crystal & symmetry & method & remark & result \\
\hline
Sc$_7$Au$_3$N$_2$ & No. 65 & r2SCAN & - & unit cell volume (24 atoms) 409.9 Å³; volume per atom 17.08 Å³ \\
Li$_4$Pt$_7$As$_6$ & No. 229 & r2SCAN & - & unit cell volume (Z = 2) 547.4 Å³; volume per atom 16.10 Å³ \\
Mo$_6$B$_2$Ge & No. 149 & PET-MAD-S 1.6 (machine-learned potential) & - & volume of the unit cell (9 atoms) 131.5 Å³ \\
Ga$_2$SbF & No. 166 & PET-MAD-S 1.6 (machine-learned potential) & - & unit-cell volume (hexagonal axes, 12 atoms) 220.0 Å³ \\
NiZnSn$_2$O$_6$ & No. 146 & PBEsol & - & cell volume (hexagonal axes) 335.8 Å³; number of formula units Z 3; volume per atom 11.19 Å³ \\
In$_2$BiSb & No. 115 & MACE-MPA-0 (machine-learned potential) & - & unit-cell volume (Z = 1) 150.7 Å³ \\
MoPt$_3$ & No. 59 & MS-B86bl & - & cell volume V (Z = 2) 119.4 Å³; volume per atom 14.93 Å³ \\
Li2GeO3 & Cc & PBEsol & - & unit cell volume (24 atoms) 254.3 Å³ \\
TiNbGe$_2$Si$_2$ & No. 22 & PBEsol & - & unit cell volume (Z = 4) 357.4 Å³ \\
niobium pentoxide & No. 2 & PBEsol & doubtful: it relaxed to a cell whose proportions differ from the given one's by over 8% & cell volume (7 atoms) 97.33 Å³ \\
Pd2Sb & Cmc21 & SOGGA & - & cell volume V 404.7 Å³; number of formula units Z 8 \\
HfZrTiN2 & Cm & PET-MAD-S 1.6 (machine-learned potential) & - & unit-cell volume 265.8 Å³; number of formula units Z 4; volume per atom 13.29 Å³ \\